Simulation summary

Fd-3m HfMo2(110) on P-62m NaO(10-10) | r2SCAN+rVV10 | d_min (film–substrate): 2.00 angstrom | interface dipole Δ: 1.58 eV
hexagonal VP(10-10)/tetragonal BiOCl(001) | r2SCAN+rVV10 | d_min (film–substrate): 3.12 angstrom
Pa-3 PdAs2(111) on R-3m GeSb2Te4(0001) | r2SCAN+rVV10 | d_min (film–substrate): 2.66 angstrom | interface dipole Δ: 0.15 eV
fcc Au(111)/cubic K2O(111) | r2SCAN+rVV10 | d_min (film–substrate): 3.16 angstrom | interface dipole Δ: 3.14 eV
hexagonal PtSb(10-10)/antifluorite Li2O(111) | r2SCAN+rVV10 | d_min (film–substrate): 2.13 angstrom | interface dipole Δ: 1.92 eV
rhombohedral NiS(11-20)/tetragonal Ba2ZnN2(001) | r2SCAN+rVV10 | d_min (film–substrate): 3.17 angstrom | interface dipole Δ: 4.03 eV
tetragonal CuAl2(211)/monoclinic Y2GeO5(20-1) | r2SCAN+rVV10 | d_min (film–substrate): 1.80 angstrom | interface dipole Δ: 1.08 eV
Im-3m Ta(110) on Cc BiScO3(010) | r2SCAN+rVV10 | d_min (film–substrate): 2.03 angstrom | interface dipole Δ: 1.22 eV
cubic TaN(100)/orthorhombic CaSc2O4(001) | r2SCAN+rVV10 | d_min (film–substrate): 2.11 angstrom | interface dipole Δ: 0.767 eV
monoclinic Ta6S(10-1)/monoclinic HfSe3(001) | r2SCAN+rVV10 | d_min (film–substrate): 2.51 angstrom | interface dipole Δ: -0.86 eV
cubic Ti2C(111)/trigonal BaMg2As2(0001) | r2SCAN+rVV10 | d_min (film–substrate): 2.56 angstrom | interface dipole Δ: 1.87 eV
P63/mmc Ru(0001) on R-3m Ba2NF(0001) | r2SCAN+rVV10 | d_min (film–substrate): 2.21 angstrom | interface dipole Δ: 2.41 eV
P63/mmc Ti(0001) on Fm-3m BaF2(111) | r2SCAN+rVV10 | d_min (film–substrate): 2.13 angstrom | interface dipole Δ: 3.18 eV
orthorhombic CaTi2O4(001)/enargite-type Cu3PSe4(110) | r2SCAN+rVV10 | d_min (film–substrate): 2.91 angstrom | interface dipole Δ: -2.46 eV
cubic TiC(100)/orthorhombic NdGaO3(001) | r2SCAN+rVV10 | d_min (film–substrate): 1.46 angstrom | interface dipole Δ: 0.50 eV
tetragonal ZrSiS(001)/cubic CoAl2O4(100) | r2SCAN+rVV10 | d_min (film–substrate): 2.15 angstrom | interface dipole Δ: -0.65 eV
trigonal Ag2F(10-10)/tetragonal InGaP2(100) [zincblende (110)] | r2SCAN+rVV10 | d_min (film–substrate): 2.16 angstrom | interface dipole Δ: 0.08 eV
cubic Ir(100)/rhombohedral Al6Ge5(11-20) | r2SCAN+rVV10 | d_min (film–substrate): 2.45 angstrom | interface dipole Δ: 0.93 eV
tetragonal Sn(110)/wurtz-kesterite Ag2ZnSiS4(010) | r2SCAN+rVV10 | d_min (film–substrate): 2.71 angstrom | interface dipole Δ: -0.61 eV
hexagonal TaB2(10-11)/orthorhombic NdRhO3(100) | r2SCAN+rVV10 | d_min (film–substrate): 1.42 angstrom | interface dipole Δ: 0.14 eV
cubic SiC2N4(111)/rhombohedral Te4O9(0001) | r2SCAN+rVV10 | d_min (film–substrate): 1.65 angstrom
hexagonal Zr(0001)/monoclinic Cu2SiSe3(010) | r2SCAN+rVV10 | d_min (film–substrate): 2.56 angstrom | interface dipole Δ: -0.443 eV
grossite CaAl4O7(100)/tetragonal GeO2(101) | r2SCAN+rVV10 | d_min (film–substrate): 1.81 angstrom
cubic Ge(100)/cubic Si(100), coincidence cell 2 | r2SCAN+rVV10 | closest approach of atoms across the junction: 2.38 angstrom
CsCl-type LiTl(100)/monoclinic InGa3N4(010) [wurtzite (11-20)] | r2SCAN+rVV10 | d_min (film–substrate): 1.88 angstrom | interface dipole Δ: -1.50 eV
δ-Ni2Si(001)/tetragonal SnO(001) | r2SCAN+rVV10 | d_min (film–substrate): 2.41 angstrom | interface dipole Δ: 0.54 eV
TiSi2(010) (Cmcm)/orthorhombic antiperovskite Sr3SiO(010) | r2SCAN+rVV10 | d_min (film–substrate): 1.68 angstrom
monoclinic CuAl(001)/hexagonal AuSn(0001) | r2SCAN+rVV10 | d_min (film–substrate): 2.52 angstrom | Φ(CuAl) − Φ(AuSn): -0.29 eV
Fd-3m ZrMo2(110) on Pnma CaSnO3(100) | r2SCAN+rVV10 | d_min (film–substrate): 2.03 angstrom | interface dipole Δ: 0.11 eV
P63/mmc NbSe2(0001) on P42/mnm GeO2(100) | r2SCAN+rVV10 | d_min (film–substrate): 3.16 angstrom | interface dipole Δ: -0.219 eV
hexagonal LaSeF(10-10)/cubic ZnGa2O4(100) | r2SCAN+rVV10 | d_min (film–substrate): 2.06 angstrom
fcc Pt(110)/cubic MgAl2O4(110) | r2SCAN+rVV10 | d_min (film–substrate): 2.01 angstrom | interface dipole Δ: 0.482 eV